DFT results

We ran DFT-r2SCAN on Zr3BiTe (P4/nmm) and found that its crystal density is 7.55 g/cm3, its energy above the convex hull of competing phases is 128 meV/atom, its atomisation energy per atom is 4.87 eV per atom and its DOS(E_F) is 0.51 per eV per atom.
We ran r²SCAN+rVV10 on ZnAuGaS3 (Cm) and found that its crystal density is 5.83 g/cm3, its energy above the convex hull of competing phases is 103 meV/atom and its atomisation energy per atom is 3.55 eV per atom.
We ran DFT-r2SCAN on Th3P4-type La3Te4 (+1% uniaxial strain along [110]) and found that its crystal density is 6.689 g/cm3, its average nearest-neighbour interatomic distance is 3.272 Å, its shortest bond length from Te to its first coordination sphere is 3.268 Å, its distance from Te to its farthest first-shell neighbor is 3.715 Å and its avg. transverse strain ε_T is -0.303 %.
When Ba2Pb3O8 (C2/m) is calculated with DFT-r2SCAN, the crystal density is 7.37 g/cm3, the energy above the convex hull of competing phases is 2 meV/atom and the atomisation energy per atom is 4.40 eV per atom.
When GeTa2O7 (C2) is calculated with r²SCAN+rVV10, the crystal density is 7.32 g/cm3, the energy above the convex hull of competing phases is 58 meV/atom and the atomisation energy per atom is 6.77 eV per atom.
We ran DFT-r2SCAN on CaTaWC (Amm2) and found that its crystal density is 8.90 g/cm3, its energy above the convex hull of competing phases is 152 meV/atom, its atomisation energy per atom is 6.60 eV per atom and its DOS(E_F) is 0.52 per eV per atom.
When CaAu3Si (P4/nmm) is calculated with DFT-r2SCAN, the crystal density is 10.74 g/cm3, the energy above the convex hull of competing phases is 5 meV/atom, the atomisation energy per atom is 3.96 eV per atom and the DOS(E_F) is 0.41 per eV per atom.
When Ba3Ru2TaO9 (P63/mmc) is calculated with DFT-r2SCAN, the crystal density is 7.68 g/cm3.
We ran DFT-r2SCAN on Cs6Cu12ScTi2Mo2ReTe8Se12S4 (Pm) and found that its crystal density is 4.99 g/cm3, its energy above the convex hull of competing phases is 89 meV/atom and its atomisation energy per atom is 3.72 eV per atom.
We ran r²SCAN+rVV10 on Pt2SnVSe6 (Pmn21) and found that its crystal density is 7.87 g/cm3, its energy above the convex hull of competing phases is 71 meV/atom, its atomisation energy per atom is 4.24 eV per atom and its DOS(E_F) is 0.29 per eV per atom.
When UGeO4 (I41/a) is calculated with r²SCAN+U, the crystal density is 8.47 g/cm3 and the energy above the convex hull of competing phases is 2 meV/atom.
When Ba4Ti3Si(BO3)8 (R-3c) is calculated with r²SCAN+rVV10, the crystal density is 4.26 g/cm3, the energy above the convex hull of competing phases is 35 meV/atom and the atomisation energy per atom is 6.73 eV per atom.
When Ba4MgIr3O12 (R-3m) is calculated with DFT-r2SCAN, the crystal density is 8.04 g/cm3.
When HfTiZnN (Cmcm) is calculated with DFT-r2SCAN, the crystal density is 9.30 g/cm3, the energy above the convex hull of competing phases is -13 meV/atom, the atomisation energy per atom is 5.51 eV per atom and the DOS(E_F) is 0.44 per eV per atom.
When BiTiNbO6 (Pna21) is calculated with DFT-r2SCAN, the crystal density is 6.67 g/cm3, the energy above the convex hull of competing phases is 12 meV/atom and the atomisation energy per atom is 6.02 eV per atom.
When NaLiTi2H2F12 (C2/c) is calculated with DFT-r2SCAN, the crystal density is 2.63 g/cm3, the energy above the convex hull of competing phases is -6 meV/atom and the atomisation energy per atom is 4.65 eV per atom.
When CuV5O12 (C2) is calculated with r²SCAN+U, the crystal density is 3.56 g/cm3 and the energy above the convex hull of competing phases is 23 meV/atom.
When BaCuFeF6 (P212121) is calculated with r²SCAN+U, the crystal density is 4.80 g/cm3 and the energy above the convex hull of competing phases is 72 meV/atom.
We ran r²SCAN+U on Ba3LaMn2O8 (Amm2) and found that its crystal density is 6.43 g/cm3.
When Sc(AsF6)F2 (P21/c) is calculated with r²SCAN+rVV10, the crystal density is 3.22 g/cm3, the energy above the convex hull of competing phases is -2 meV/atom and the atomisation energy per atom is 4.50 eV per atom.
We ran DFT-r2SCAN on Sr11Ir4O24 (I41/a) and found that its crystal density is 6.40 g/cm3.
When Ag2RhHfO5 (P21/m) is calculated with DFT-r2SCAN, the crystal density is 8.09 g/cm3, the energy above the convex hull of competing phases is 141 meV/atom and the atomisation energy per atom is 5.02 eV per atom.
We ran DFT-r2SCAN on V4CrNi (P4/mmm) and found that its crystal density is 7.008 g/cm3, its average nearest-neighbour interatomic distance is 2.520 Å, its lattice parameter a is 2.932 Å, its cell length c is 8.671 Å and its ⟨d⟩ from the Ni site to its 8 NNs is 2.522 Å.
When Co2NiGe3 (Cmmm) is calculated with DFT-r2SCAN, the crystal density is 8.03 g/cm3, the energy above the convex hull of competing phases is 54 meV/atom, the atomisation energy per atom is 4.38 eV per atom and the DOS(E_F) is 0.41 per eV per atom.
We ran DFT-r2SCAN on CaPd4Au8 (I4/mmm) and found that its crystal density is 14.36 g/cm3, its energy above the convex hull of competing phases is 32 meV/atom, its atomisation energy per atom is 3.79 eV per atom and its DOS(E_F) is 0.34 per eV per atom.
We ran r²SCAN+rVV10 on BiGeSe4 (P-1) and found that its crystal density is 5.51 g/cm3, its energy above the convex hull of competing phases is 101 meV/atom and its atomisation energy per atom is 3.14 eV per atom.
We ran DFT-r2SCAN on Ba2SrTlO (P4/mmm) and found that its crystal density is 6.134 g/cm3, its average nearest-neighbour interatomic distance is 2.884 Å, its lattice parameter a is 5.573 Å, its cell length c is 5.079 Å and its ⟨d⟩ from the Tl site to its 12 NNs is 3.827 Å.
We ran r²SCAN+rVV10 on Na2Pt(OH)6 (R-3) and found that its crystal density is 4.34 g/cm3, its energy above the convex hull of competing phases is 16 meV/atom and its atomisation energy per atom is 3.84 eV per atom.
When LaAg5F8 (I-4m2) is calculated with DFT-r2SCAN, the crystal density is 6.45 g/cm3, the energy above the convex hull of competing phases is 41 meV/atom and the atomisation energy per atom is 3.88 eV per atom.
When Ba4BiAsO (I4mm) is calculated with r²SCAN+rVV10, the crystal density is 5.74 g/cm3, the energy above the convex hull of competing phases is -5 meV/atom and the atomisation energy per atom is 4.25 eV per atom.
When SrCa2In2N4 (P21/m) is calculated with DFT-r2SCAN, the crystal density is 4.94 g/cm3, the energy above the convex hull of competing phases is 50 meV/atom, the atomisation energy per atom is 3.99 eV per atom and the DOS(E_F) is 0.02 per eV per atom.
When ZrTiPtS6 (P3m1) is calculated with r²SCAN+D3(BJ), the crystal density is 4.807 g/cm3, the average nearest-neighbour interatomic distance is 2.457 Å, the lattice parameter a is 3.544 Å, the cell length c is 16.72 Å and the ⟨d⟩ from the Pt site to its 6 NNs is 2.386 Å.